Calculated properties

NH4MnF3 in P-43m, No. 215 by r2SCAN+rVV10 → volumetric mass density 2.91 g/cm3, cohesive energy (E_coh) 3.86 eV/atom [experimental value: NH4MnF3 (cubic perovskite, Pm-3m): density 2.829 g/cm³ (298 K, X-ray diffraction)]